According to DFT (r2SCAN), ZnGaGeN3 [Pna21] has a volume of the conventional unit cell (48 atoms) of 544.8 Å³.